{"formula": "K4PbO4", "sg": "P-1", "xc": "r2SCAN", "volume of the conventional unit cell [Å³]": 375.9, "number of formula units Z": 2, "volume per atom [Å³]": 20.88}
{"formula": "ordered Ge1.5Si1.5N4", "sg": "Pm, #6", "xc": "r2SCAN", "unit cell volume (14 atoms) [Å³]": 158.9}
{"formula": "ZrB6O9Te2", "sg": "P321, #150", "xc": "r2SCAN+rVV10", "unit cell volume [Å³]": 253.4, "number of atoms in the cell": 18, "volume per atom [Å³]": 14.08}
{"formula": "SbSiTe3", "sg": "C2/m, #12", "xc": "HSE06+D3", "volume of the unit cell [Å³]": 605.8, "number of atoms in the cell": 20}
{"formula": "Na2Be4(B2O5)(BO3)2", "sg": "P1, #1", "xc": "BEEF-vdW", "unit cell volume (168 atoms) [Å³]": 1670}
{"formula": "ordered Ga0.5Sc0.5N", "sg": "P4/mmm, #123", "xc": "RPBE", "cell volume V (4 atoms) [Å³]": 44.32}
{"formula": "MoSiC2", "sg": "P-4m2", "xc": "PBEsol", "volume of the unit cell (4 atoms) [Å³]": 46.48}
{"formula": "AuIn2", "sg": "Fm-3m", "xc": "HSE06", "cell volume [Å³]": 285.4, "number of formula units Z": 4}
{"formula": "BaSr3Cu2Si4O14", "sg": "Cm", "xc": "r2SCAN", "unit cell volume [Å³]": 681.8, "number of atoms in the cell": 48}
{"formula": "NiSbS", "sg": "P213", "xc": "PBEsol", "unit cell volume [Å³]": 201.0, "number of formula units Z": 4}
{"formula": "RuSn2", "sg": "P4/mmm, #123", "xc": "r2SCAN", "volume of the conventional unit cell [Å³]": 61.93, "number of formula units Z": 1}
{"formula": "AlInV2O8", "sg": "C2/m, #12", "xc": "r2SCAN", "cell volume [Å³]": 291.0, "number of formula units Z": 2}
{"formula": "La5NaS8", "sg": "I-4, #82", "xc": "PBEsol", "volume of the conventional unit cell (Z = 2) [Å³]": 639.3}
{"formula": "Ni2CuAl", "sg": "Pmmm, #47", "xc": "PBEsol", "unit-cell volume (4 atoms) [Å³]": 44.91}
{"formula": "Rb2TiF4Cl2", "sg": "C2/m, #12", "xc": "PBEsol", "cell volume [Å³]": 379.6, "number of formula units Z": 2, "volume per atom [Å³]": 21.09}
{"formula": "ZrRh2Ag", "sg": "P4/mmm, #123", "xc": "rev-vdW-DF2", "volume of the unit cell (Z = 1) [Å³]": 64.78}
{"formula": "KTlSnF6", "sg": "P3m1, #156", "xc": "PBEsol", "unit cell volume [Å³]": 144.9, "number of atoms in the cell": 9}
{"formula": "LuZrInAl", "sg": "P4mm, #99", "xc": "PBEsol", "cell volume (Z = 1) [Å³]": 84.10, "volume per atom [Å³]": 21.02}
{"formula": "CuAu-ordered Ga0.5In0.5Sb", "xc": "PBEsol", "conventional cell volume (4 atoms) [Å³]": 126.3}
{"formula": "Be(BF4)2", "sg": "C2, #5", "xc": "r2SCAN", "cell volume [Å³]": 573.8, "number of formula units Z": 4}
{"formula": "enargite-type Cu3PSe4", "xc": "r2SCAN", "unit cell volume [Å³]": 326.4, "number of formula units Z": 2, "volume per atom [Å³]": 20.40}
{"formula": "InScO3", "sg": "R3c, #161", "xc": "SevenNet-0 (machine-learned potential)", "unit cell volume (hexagonal axes) [Å³]": 379.1, "number of atoms in the cell": 30}
{"formula": "ordered CuIn0.5Al1.5", "sg": "Fmm2, #42", "xc": "PBEsol", "volume of the unit cell [Å³]": 376.3, "number of atoms in the cell": 24, "volume per atom [Å³]": 15.68}
{"formula": "InBBi2", "sg": "R3m, #160", "xc": "PET-OMAD-S (machine-learned potential)", "volume of the unit cell (hexagonal axes, Z = 3) [Å³]": 317.6, "volume per atom [Å³]": 26.46}